[HSE06+D3] orthorhombic TiSnS₃ (space group Pnma, No. 62): magnetic moment = 0.00 Bohr magnetons per atom
[r²SCAN+SOC] monoclinic SbS₂ (space group C2/m, No. 12): undoped electrical conductivity over relaxation time at 600 K = 3.5e-05 ×10¹⁸ per Ω m s, undoped electrical conductivity over relaxation time at 900 K = 0.0042 ×10¹⁸ per Ω m s
[DFT-r2SCAN] orthorhombic CaCuO₂ (space group Cmmm, No. 65): one-dimensional rms displacement of Ca atoms at 298 K = 0.086 angstrom, one-dimensional rms displacement of Cu atoms at 298 K = 0.077 angstrom, one-dimensional rms displacement of O atoms at 298 K = 0.090 angstrom
[PBEsol+SOC] tetragonal TaNbMn₂ (space group P4/mmm, No. 123): maximum phonon energy = 37 meV